DFT results

crystal & symmetry & case & functional & remark & result & lab value \\
\hline
ScIrRuB2 & I-4m2 & - & PBEsol+DMFT & - & electronic heat capacity coefficient γ 4.020 mJ/(mol K²) & - \\
CoTeSe & P3m1 & - & r²SCAN+rVV10 & - & energy above hull 54 meV/atom; cohesive energy 3.62 eV/atom; states at Fermi level 0.48 per eV per atom; unenhanced Sommerfeld coefficient 3.36 mJ/(mol K²); density 7.33 g/cm³; formation energy with spin-orbit coupling -0.224 eV/atom & - \\
amorphous Al51Ta49 oxide & - & - & r²SCAN+rVV10 & a learned potential made the glass & vibrational entropy at 300 K 2.07 k_B per atom; zero-point energy 80.5 meV/atom & - \\
Ba2La2Se5 & Cmcm & - & r²SCAN+rVV10, harmonic, at constant volume & - & harmonic heat capacity at 298 K by r2SCAN 218.7 J/(mol K) & - \\
LaTiRh & P4/nmm & - & DFT-r2SCAN & - & energy above hull 57 meV/atom; cohesive energy 5.27 eV/atom; states at Fermi level 1.10 per eV per atom; unenhanced Sommerfeld coefficient 7.74 mJ/(mol K²); density 7.24 g/cm³ & - \\
Cu3Ag & C2/m & - & DFT-r2SCAN & - & energy above hull 106 meV/atom; cohesive energy 3.53 eV/atom; states at Fermi level 0.29 per eV per atom; unenhanced Sommerfeld coefficient 2.72 mJ/(mol K²); density 9.54 g/cm³ & - \\
GaAlAsSb & P3m1 & - & DFT-PBEsol & - & entropy at 298.15 K 134.20 J/(mol K) & - \\
YSc4Ir5 & P4/mmm & - & DFT-r2SCAN & - & energy above hull 17 meV/atom; cohesive energy 6.64 eV/atom; states at Fermi level 0.31 per eV per atom; unenhanced Sommerfeld coefficient 7.2 mJ/(mol K²); density 11.86 g/cm³; formation energy with spin-orbit coupling -1.033 eV/atom & - \\
LaMgGe & Pnma & - & DFT-r2SCAN & - & energy above hull 10 meV/atom; cohesive energy 3.88 eV/atom; states at Fermi level 0.39 per eV per atom; unenhanced Sommerfeld coefficient 2.76 mJ/(mol K²); density 5.23 g/cm³ & - \\
Y11Ni4Zn9 & Cmmm & - & DFT-r2SCAN & - & energy above hull 15 meV/atom; cohesive energy 3.60 eV/atom; states at Fermi level 0.69 per eV per atom; unenhanced Sommerfeld coefficient 39.4 mJ/(mol K²); density 5.96 g/cm³ & - \\
Co8Cu & I4/mmm & - & DFT-r2SCAN & - & energy above hull 53 meV/atom; cohesive energy 4.58 eV/atom; states at Fermi level 0.62 per eV per atom; unenhanced Sommerfeld coefficient 13.05 mJ/(mol K²); density 9.06 g/cm³ & - \\
A15 Nb3Au & - & +0.75% [001] uniaxial strain & PBEsol+DMFT & - & electronic heat capacity coefficient γ 21.320 mJ/(mol K²) & unstrained Nb3Au (A15, Pm-3n): Sommerfeld coefficient = 22.84 mJ/(mol K²) \\
D019 Fe3Ga & P63/mmc & - & PBEsol+DMFT & - & electronic heat capacity coefficient γ 85.72 mJ/(mol K²) & - \\
CaRhF6 & P312 & - & DFT-r2SCAN & - & vibrational entropy (50 K) 24.8 J/(mol K); vibrational entropy (100 K) 67.2 J/(mol K); vibrational entropy (200 K) 146.4 J/(mol K); vibrational entropy (298 K) 208.8 J/(mol K); vibrational entropy (600 K) 335.2 J/(mol K); vibrational entropy (1000 K) 434.4 J/(mol K) & - \\
MnCo3Ir12 & P4/mmm & - & DFT-r2SCAN & - & energy above hull 42 meV/atom; cohesive energy 6.46 eV/atom; states at Fermi level 0.94 per eV per atom; unenhanced Sommerfeld coefficient 35.7 mJ/(mol K²); density 19.33 g/cm³; formation energy with spin-orbit coupling -0.038 eV/atom & - \\
CuAuTeSe3 & P21/m & - & DFT-r2SCAN & - & energy above hull 45 meV/atom; cohesive energy 2.95 eV/atom; states at Fermi level 0.017 per eV per atom; unenhanced Sommerfeld coefficient 0.24 mJ/(mol K²); density 7.06 g/cm³; formation energy with spin-orbit coupling -0.089 eV/atom & - \\
LuY5S6 & C2/m & - & DFT-r2SCAN & - & energy above hull 0.0 meV/atom; cohesive energy 5.79 eV/atom; states at Fermi level 0.43 per eV per atom; unenhanced Sommerfeld coefficient 12.1 mJ/(mol K²); density 5.40 g/cm³ & - \\
L12 MnNi3 & Pm-3m & - & DFT-r2SCAN & - & energy above hull 0.0 meV/atom; cohesive energy 4.50 eV/atom; states at Fermi level 0.44 per eV per atom; unenhanced Sommerfeld coefficient 4.12 mJ/(mol K²); density 8.59 g/cm³ & - \\
MnP-type molybdenum monoarsenide (MoAs) & - & - & PBEsol+DMFT & - & electronic heat capacity coefficient γ 2.944 mJ/(mol K²) & - \\
SrCaRu2Ge2 & P4mm & - & PBEsol+DMFT & - & electronic heat capacity coefficient γ 4.206 mJ/(mol K²) & - \\
Te4O9 & R-3 & - & r²SCAN+rVV10, quasi-harmonic to first order, at constant pressure, with the electrons' part, if any & - & heat capacity at constant pressure at 300 K by r2SCAN 248 J/(mol K) & - \\
ScTa5Ru6 & Cmmm & - & DFT-r2SCAN & - & energy above hull 62 meV/atom; cohesive energy 7.25 eV/atom; states at Fermi level 0.81 per eV per atom; unenhanced Sommerfeld coefficient 22.8 mJ/(mol K²); density 13.64 g/cm³; formation energy with spin-orbit coupling -0.460 eV/atom & - \\
Hf4AuC2Bi & P-6m2 & - & DFT-r2SCAN & - & energy above hull 72 meV/atom; cohesive energy 6.51 eV/atom; states at Fermi level 0.56 per eV per atom; unenhanced Sommerfeld coefficient 10.48 mJ/(mol K²); density 13.79 g/cm³; formation energy with spin-orbit coupling -0.710 eV/atom & - \\
Ti3Ni2Ga3 & P-62m & - & DFT-r2SCAN & - & energy above hull 53 meV/atom; cohesive energy 4.50 eV/atom; states at Fermi level 0.64 per eV per atom; unenhanced Sommerfeld coefficient 12.00 mJ/(mol K²); density 6.78 g/cm³ & - \\